According to SCAN+rVV10, HgMnCl6 (space group C2/m) (remark: another spin order may be lower) has a total magnetic moment of 3.00 μB per formula unit.

At the DFT-r2SCAN level, rubidium bismuth molybdate (space group P21/c, #14) shows a magnetic moment of 0.00 μB per formula unit.

According to r2SCAN+U, NiIn2GeO6 (space group C2221, #20) has a magnetic moment of 0.00 μB/formula unit.

According to DFT-PBEsol, NiFe (space group P-6m2, #187) has a net magnetic moment of 3.07 μB per formula unit.

At the HSEsol level, Zr2VMn (space group R-3m, #166) (remark: doubtful: the run may have ended in a false, metastable or unconverged electronic or spin state) shows a net moment of 0.01 μB/formula unit.

At the r2SCAN+rVV10 level, Ba3BiAs (space group P21/c, #14) shows a net moment per formula unit of 0.00 μB.

At the DFT-PBEsol level, TmLuO3 (space group R32, #155) (remark: 4f moments left out) shows a total spin moment of 0.00 μB/formula unit.

At the PBE+U level, HgCrO2 (space group Pnma, #62) shows a magnetic moment per formula unit of 0.00 μB.

At the DFT-PBE level, Cr2CoTl (space group Fm-3m) (remark: another spin order may be lower) shows a total spin moment per formula unit of 7.92 μB.

According to r2SCAN+rVV10, NaBaTiTaO6 (space group R3m, #160) has a net moment of 0.00 μB/formula unit.

According to PBE+U, K5Cr8O16 (space group P-1, #2) (remark: another spin order may be lower) has a total spin moment of 21.00 μB/formula unit.

According to r2SCAN+U, Cs7Cu6F19 (space group P21/c, #14) has a magnetic moment per formula unit of 0.00 μB.